Simulation summary

## PbLiKS2 (C2/m, #12)
r2SCAN+rVV10 results
occupied S 3p band centre relative to the VBM: -1.50 eV

## UMgRbCl6 (P-31c, #163)
r2SCAN+U results
occupied Cl 3p band centre relative to the VBM: -4.10 eV

## Np3NaK3Se8 (R-3m, #166)
r2SCAN+rVV10 results
occupied Se 4p band centre relative to the VBM: -1.81 eV

## NpK2Te3 (C2/m, #12)
r2SCAN+rVV10 results
occupied Te 5s band centre relative to the VBM: -9.49 eV
Te 5p orbital occupancy per atom: 4.7
occupied Te 5p band centre relative to the VBM: -1.03 eV

## PaLiRbBr6 (P-31c, #163)
r2SCAN+rVV10 results
occupied Br 4p band centre relative to the VBM: -3.35 eV

## TcCu2TlCl8 (P-1, #2)
r2SCAN+U+rVV10 results
occupied Tc 4d band centre relative to the VBM: -3.36 eV
Cl 3p orbital occupancy per atom: 5.4
occupied Cl 3p band centre relative to the VBM: -2.99 eV

## Ga3CsS5 (P2_1/c, #14)
r2SCAN+rVV10 results
occupied S 3p band centre relative to the VBM: -2.02 eV

## ZnCu2SiSe3S (Cm, #8)
r²SCAN results
occupied Se 4p band centre relative to the VBM: -3.91 eV
S 3p orbital occupancy per atom: 4.9
occupied S 3p band centre relative to the VBM: -4.60 eV

## ThK2Br2Cl4 (I4/mmm, #139)
r2SCAN+rVV10 results
occupied Br 4p band centre relative to the VBM: -0.88 eV
Cl 3p orbital occupancy per atom: 5.5
occupied Cl 3p band centre relative to the VBM: -1.34 eV

## CuLa5S8 (I-4, #82)
r²SCAN results
occupied S 3p band centre relative to the VBM: -2.82 eV

## ScZnRbSe3 (Cmcm, #63)
r2SCAN+rVV10 results
occupied Se 4p band centre relative to the VBM: -2.11 eV

## RbLuGeS3 (P21/m)
r2SCAN+rVV10 results
occupied Ge 4s band centre relative to the VBM: -7.32 eV
Ge 4p orbital occupancy per atom: 2.1
S 3p orbital occupancy per atom: 4.7
occupied S 3p band centre relative to the VBM: -2.67 eV

## ScCdAgCl6 (P-31c, #163)
r2SCAN+rVV10 results
occupied Cl 3p band centre relative to the VBM: -2.50 eV

## CsLaGeSe4 (P21)
r2SCAN+rVV10 results
occupied Ge 4s band centre relative to the VBM: -9.31 eV
Ge 4p orbital occupancy per atom: 2.3
Se 4p orbital occupancy per atom: 4.6
occupied Se 4p band centre relative to the VBM: -1.71 eV

## Cs2UBr6 (Fm-3m)
r2SCAN+U results
occupied Br 4p band centre relative to the VBM: -1.94 eV

## ThI3Cl (C2/m, #12)
r2SCAN+rVV10 results
occupied Cl 3p band centre relative to the VBM: -3.57 eV

## RbNa2PuI6 (R3)
r2SCAN+U results
occupied I 5p band centre relative to the VBM: -1.21 eV

## NpRb2Cl8 (C2/m, #12)
r2SCAN+U results
occupied Cl 3p band centre relative to the VBM: -1.58 eV

## GaCsTe2 (C2/c, #15)
r2SCAN+rVV10 results
occupied Te 5s band centre relative to the VBM: -10.33 eV
Te 5p orbital occupancy per atom: 4.6
occupied Te 5p band centre relative to the VBM: -1.59 eV

## CaTl3Cs3Cl8 (R-3m, #166)
r2SCAN+rVV10 results
occupied Cl 3p band centre relative to the VBM: -1.49 eV

## Tl5FeCl8 (F-43m)
r2SCAN+U+rVV10 results
occupied Cl 3p band centre relative to the VBM: -2.14 eV

## PuCuRbTe3 (Cmcm, #63)
r2SCAN+rVV10 results
occupied Pu 5f band centre relative to the VBM: -1.32 eV
Te 5s orbital occupancy per atom: 1.7
occupied Te 5s band centre relative to the VBM: -10.48 eV
Te 5p orbital occupancy per atom: 4.5
occupied Te 5p band centre relative to the VBM: -2.04 eV

## InIBr (C2, #5)
r2SCAN+rVV10 results
occupied Br 4p band centre relative to the VBM: -2.57 eV

## LiRb2SbS4 (Fddd, #70)
r2SCAN+rVV10 results
occupied S 3p band centre relative to the VBM: -1.48 eV